AgCrTe2 in #160 by r2SCAN+rVV10 shifted to the HSE06 gap → calculated offset of the absorption onset above the band gap 0.69 eV, photon energy hν at the 10 per micron onset of direct absorption 1.34 eV, optical absorption coefficient for vertical transitions at a wavelength of 589 nm 34 per μm, ideal solar cell efficiency for a 0.5 μm thick absorber with direct absorption only 7.9 %
GdYCu2O2Se2 in #99 by r2SCAN shifted to the HSE06 gap → calculated offset of the absorption onset above the band gap 0.05 eV, photon energy hν at the 10 per micron onset of direct absorption 3.09 eV, optical absorption coefficient for vertical transitions at a wavelength of 589 nm 0.00 per μm, ideal solar cell efficiency for a 0.5 μm thick absorber with direct absorption only 12.1 %
CsYS4 in #125 by r2SCAN+rVV10 shifted to the HSE06 gap → calculated offset of the absorption onset above the band gap 1.21 eV, photon energy hν at the 10 per micron onset of direct absorption 3.74 eV, optical absorption coefficient for vertical transitions at a wavelength of 589 nm 0.00 per μm, ideal solar cell efficiency for a 0.5 μm thick absorber with direct absorption only 2.0 %
BaCuBSe3 in #12 by r2SCAN+rVV10 shifted to the HSE06 gap → calculated offset of the absorption onset above the band gap 0.00 eV, photon energy hν at the 10 per micron onset of direct absorption 2.99 eV, optical absorption coefficient for vertical transitions at a wavelength of 589 nm 7.1 per μm, ideal solar cell efficiency for a 0.5 μm thick absorber with direct absorption only 30.0 %
Cs2Np2SnSe6 in #12 by r2SCAN+rVV10 shifted to the HSE06 gap → calculated offset of the absorption onset above the band gap 0.07 eV, photon energy hν at the 10 per micron onset of direct absorption 1.47 eV, optical absorption coefficient for vertical transitions at a wavelength of 589 nm 0.072 per μm, ideal solar cell efficiency for a 0.5 μm thick absorber with direct absorption only 24.0 %
C14H16O2Pd in #20 by r2SCAN+rVV10 shifted to the HSE06 gap → calculated offset of the absorption onset above the band gap 0.02 eV, photon energy hν at the 10 per micron onset of direct absorption 3.01 eV, optical absorption coefficient for vertical transitions at a wavelength of 589 nm 0.00 per μm, ideal solar cell efficiency for a 0.5 μm thick absorber with direct absorption only 4.4 %
Tl3HoSc2Te6 in C2/m by r2SCAN+rVV10 shifted to the HSE06 gap (remark: 4f levels left out) → calculated offset of the absorption onset above the band gap 1.10 eV, photon energy hν at the 10 per micron onset of direct absorption 2.29 eV, optical absorption coefficient for vertical transitions at a wavelength of 589 nm 2.1 per μm, ideal solar cell efficiency for a 0.5 μm thick absorber with direct absorption only 8.1 %
Dy3InS6 in #58 by r2SCAN shifted to the HSE06 gap (remark: 4f levels left out) → calculated offset of the absorption onset above the band gap 0.63 eV, photon energy hν at the 10 per micron onset of direct absorption 3.40 eV, optical absorption coefficient for vertical transitions at a wavelength of 589 nm 0.21 per μm, ideal solar cell efficiency for a 0.5 μm thick absorber with direct absorption only 12.8 %
BaCdS2 in #62 by r2SCAN+rVV10 shifted to the HSE06 gap → calculated offset of the absorption onset above the band gap 0.25 eV, photon energy hν at the 10 per micron onset of direct absorption 3.59 eV, optical absorption coefficient for vertical transitions at a wavelength of 589 nm 0.00 per μm, ideal solar cell efficiency for a 0.5 μm thick absorber with direct absorption only 6.3 %
GdCrVO6 in #9 by r2SCAN+U shifted to the HSE06 gap → calculated offset of the absorption onset above the band gap 0.06 eV, photon energy hν at the 10 per micron onset of direct absorption 2.76 eV, optical absorption coefficient for vertical transitions at a wavelength of 589 nm 0.00 per μm, ideal solar cell efficiency for a 0.5 μm thick absorber with direct absorption only 11.2 %
Bi2CoO5 in #15 by r2SCAN+U shifted to the HSE06 gap → calculated offset of the absorption onset above the band gap 0.00 eV, optical absorption coefficient for vertical transitions at a wavelength of 589 nm 14 per μm, ideal solar cell efficiency for a 0.5 μm thick absorber with direct absorption only 18.7 %
Na4Y3US8 in #166 by r2SCAN shifted to the HSE06 gap → calculated offset of the absorption onset above the band gap 0.03 eV, photon energy hν at the 10 per micron onset of direct absorption 4.30 eV, optical absorption coefficient for vertical transitions at a wavelength of 589 nm 4.4 per μm, ideal solar cell efficiency for a 0.5 μm thick absorber with direct absorption only 29.7 %
silver iodide (AgI) in #186 by r2SCAN shifted to the HSE06 gap+SOC → calculated offset of the absorption onset above the band gap 0.11 eV, photon energy hν at the 10 per micron onset of direct absorption 3.71 eV, optical absorption coefficient for vertical transitions at a wavelength of 589 nm 0.00 per μm, ideal solar cell efficiency for a 0.5 μm thick absorber with direct absorption only 14.9 %
Y2MgCoO6 in #148 by r2SCAN+U shifted to the HSE06 gap → calculated offset of the absorption onset above the band gap 0.09 eV, photon energy hν at the 10 per micron onset of direct absorption 3.13 eV, optical absorption coefficient for vertical transitions at a wavelength of 589 nm 0.00 per μm, ideal solar cell efficiency for a 0.5 μm thick absorber with direct absorption only 7.2 %
AuInI4 in #82 by r2SCAN+rVV10 shifted to the HSE06 gap → calculated offset of the absorption onset above the band gap 0.03 eV, photon energy hν at the 10 per micron onset of direct absorption 2.94 eV, optical absorption coefficient for vertical transitions at a wavelength of 589 nm 0.00 per μm, ideal solar cell efficiency for a 0.5 μm thick absorber with direct absorption only 14.1 %
silver bismuth sulfide (AgBiS2) in #166 by r2SCAN shifted to the HSE06 gap → calculated offset of the absorption onset above the band gap 0.74 eV, photon energy hν at the 10 per micron onset of direct absorption 2.22 eV, optical absorption coefficient for vertical transitions at a wavelength of 589 nm 2.1 per μm, ideal solar cell efficiency for a 0.5 μm thick absorber with direct absorption only 12.5 %
SnSb6Te10 in #166 by r2SCAN+rVV10 shifted to the HSE06 gap → calculated offset of the absorption onset above the band gap 0.14 eV, photon energy hν at the 10 per micron onset of direct absorption 0.90 eV, optical absorption coefficient for vertical transitions at a wavelength of 589 nm 120 per μm, ideal solar cell efficiency for a 0.5 μm thick absorber with direct absorption only 9.3 %
pyroxene-type iron metagermanate by r2SCAN+U shifted to the HSE06 gap → calculated offset of the absorption onset above the band gap 1.65 eV, photon energy hν at the 10 per micron onset of direct absorption 4.82 eV, optical absorption coefficient for vertical transitions at a wavelength of 589 nm 0.025 per μm, ideal solar cell efficiency for a 0.5 μm thick absorber with direct absorption only 4.1 %
CsCaSb in #129 by r2SCAN+rVV10 shifted to the HSE06 gap → calculated offset of the absorption onset above the band gap 0.20 eV, photon energy hν at the 10 per micron onset of direct absorption 2.70 eV, optical absorption coefficient for vertical transitions at a wavelength of 589 nm 0.00 per μm, ideal solar cell efficiency for a 0.5 μm thick absorber with direct absorption only 10.6 %
Rb2PtNp3O12 in #166 by r2SCAN shifted to the HSE06 gap → calculated offset of the absorption onset above the band gap 0.40 eV, photon energy hν at the 10 per micron onset of direct absorption 3.58 eV, optical absorption coefficient for vertical transitions at a wavelength of 589 nm 0.00 per μm, ideal solar cell efficiency for a 0.5 μm thick absorber with direct absorption only 4.6 %
AgRuCl6 in #148 by r2SCAN shifted to the HSE06 gap → calculated offset of the absorption onset above the band gap 0.03 eV, photon energy hν at the 10 per micron onset of direct absorption 1.19 eV, optical absorption coefficient for vertical transitions at a wavelength of 589 nm 25 per μm, ideal solar cell efficiency for a 0.5 μm thick absorber with direct absorption only 30.8 %
RbLiHfSe3 in P21/m by r2SCAN+rVV10 shifted to the HSE06 gap → calculated offset of the absorption onset above the band gap 0.33 eV, photon energy hν at the 10 per micron onset of direct absorption 3.18 eV, optical absorption coefficient for vertical transitions at a wavelength of 589 nm 0.42 per μm, ideal solar cell efficiency for a 0.5 μm thick absorber with direct absorption only 16.7 %
PbAlAtO6 in #149 by r2SCAN shifted to the HSE06 gap → calculated offset of the absorption onset above the band gap 0.29 eV, photon energy hν at the 10 per micron onset of direct absorption 2.16 eV, optical absorption coefficient for vertical transitions at a wavelength of 589 nm 8.6 per μm, ideal solar cell efficiency for a 0.5 μm thick absorber with direct absorption only 23.4 %
CaSn2O4 in #74 by r2SCAN shifted to the HSE06 gap → calculated offset of the absorption onset above the band gap 0.33 eV, photon energy hν at the 10 per micron onset of direct absorption 3.26 eV, optical absorption coefficient for vertical transitions at a wavelength of 589 nm 0.00 per μm, ideal solar cell efficiency for a 0.5 μm thick absorber with direct absorption only 7.6 %